At the r²SCAN+rVV10 level, BaSrTe4 in P4/nbm shows a hull distance of 14 meV atom⁻¹, a crystal binding energy relative to isolated atoms of 3.75 eV atom⁻¹, a density of 5.58 g cm⁻³ and a formation energy with SOC of -1.382 eV atom⁻¹.

At the DFT-r2SCAN level, PmPdSbO6 in P-31c shows a density-of-states mass of conduction electrons of 8.4 m₀, an electron effective density of states (Nc) at 300 K of 6.1e+20 cm⁻³, an energy difference between the first and second conduction bands of 0.01 eV, a hole effective mass mh* of 4.9 m₀, a hole DOS effective mass of 15 m₀ and an effective density of states at the valence band edge at 300 K of 1.4e+21 cm⁻³.

According to rVV10, C4H24Cl2N8NiO8Se4 in P-1 has an enthalpy of formation of -0.21 eV atom⁻¹.

At the PET-OMAD-S (machine-learned potential) level, BaZnGa2 in Cmcm shows a lowest q = 0 optical phonon frequency ν_opt (minus sign if imaginary) of 57.62 1/cm.

At the DFT-r2SCAN level, Ce6Mg23Si in Fm-3m shows a wavenumber shift per unit pressure of the highest-lying mode of 10.4 cm-1/GPa, a Grüneisen parameter of the highest-frequency mode of 1.35, a minimum of −∂ln ωi/∂ln V over modes with ωi ≥ 50 cm-1 of 0.2 and a volumetric elastic modulus of 39 GPa.

At the DFT-r2SCAN level, Zr3PdPt2Al3 in P-62m shows a plasma frequency ωp of 3.06 eV, an rms Fermi velocity ⟨v_F²⟩^(1/2) of 5.15 ×10⁵ m/s, a figure of merit ρ0λ of 27.6 ×10⁻¹⁶ Ω m², a lowest free-carrier plasma energy of 0.91 eV, a plasma frequency along the direction where it is highest of 5.14 eV and a ρλ product along the best axis of 9.79 ×10⁻¹⁶ Ω m².

According to r²SCAN+U, In2Cr3O8 in C2/m has a B/G of 2.79, a longitudinal elastic wave velocity (vl) of 6.82 km s⁻¹, a transverse acoustic velocity of 3.36 km s⁻¹, an average speed of sound of 3.77 km s⁻¹, a ΘD of 502 K and an amorphous limit of the lattice thermal conductivity of 1.5 W m-1 K-1.

According to r²SCAN+U, Rb3UCl7 in Cm has a density-of-states mass of conduction electrons of 17 m₀, an electron effective density of states (Nc) at 300 K of 1.7e+21 cm⁻³, an energy of the next same-spin conduction band above the lowest conduction band of 0.18 eV, an energy of the opposite-spin conduction band minimum above the CBM of 1.04 eV, a hole effective mass mh* of 49 m₀ and a hole DOS effective mass of 12 m₀.